DFT results

| Compound | Space group | Theory | Result |
|---|---|---|---|
| BiInO$_2$ | P6$_3$/mmc | r2SCAN+rVV10 | volume of the conventional unit cell (Z = 2) 132.7 Å³ |
| Ag$_2$Cr$_2$TiSe$_6$ | P$\bar{3}$1m | r²SCAN | volume of the conventional unit cell (Z = 1) 232.3 Å³ |
| InGa | I$\bar{4}$m2 | GGA-PBE | volume of the conventional unit cell 96.13 Å³; number of atoms in the cell 4 |
| ZnSb2 | I41/amd | r2SCAN+rVV10 | volume of the conventional unit cell (Z = 4) 358.6 Å³ |
| TaAlSi | P3$_2$12 | rSCAN | volume of the conventional unit cell (Z = 3) 138.7 Å³; volume per atom 15.41 Å³ |
| BaCa$_2$P$_2$ | P$\bar{3}$m1 | r2SCAN+rVV10 | volume of the conventional unit cell 152.7 Å³; number of atoms in the cell 5; volume per atom 30.54 Å³ |
| L12 Ni$_3$Al | - | EAM (force field) | volume of the conventional unit cell 48.47 Å³; number of atoms in the cell 4 |
| Ag$_8$Cd | I4/mmm | GFN1-xTB (tight binding) | volume of the conventional unit cell 337.7 Å³; number of atoms in the cell 18; volume per atom 18.76 Å³ |